Computed values

Compound & Symmetry & System & Method & Result \\
\hline
NaErO2 & R-3m & at 600 K & r2SCAN & percentage ratio of third-order to harmonic forces under classical thermal sampling 25; four-phonon share of heat-carrying phonon scattering in per cent 16; percent of lattice heat conduction due to interband phonon tunneling 6 \\
InSiTe3 & P-31m & - & HSE06 + SOC & undoped thermopower S at 600 K with relaxation time inversely proportional to the DOS 212 uV/K; undoped thermopower S at 900 K with relaxation time inversely proportional to the DOS -57 uV/K \\